Cs2Cd3Te4 (space group Ibam); r2SCAN+rVV10; electron density-of-states effective mass 0.21 mₑ; NC (300 K) 2.5e+18 cm⁻³; E_CB2 − E_CB1 0.24 eV; effective mass of a hole (m*h) 0.77 mₑ; effective hole mass for density of states calculations 1.1 mₑ; effective density of states in the valence band at 300 K 2.8e+19 cm⁻³